Formula, Symmetry, Method, Result
Sr2BiI, #166, r²SCAN+D3(BJ)-ATM, "unit cell volume (hexagonal axes, 12 atoms) 485.8 Å³"
Lu5YO9, #157, DFT (PBEsol), unit cell volume 189.4 Å³; number of atoms in the cell 15
ordered In0.5Al0.5Se, #12, r2SCAN meta-GGA, unit cell volume 468.8 Å³; number of atoms in the cell 16; volume per atom 29.30 Å³
Pb3Zr2TiO9, #38, r²SCAN+rVV10, unit cell volume (30 atoms) 413.7 Å³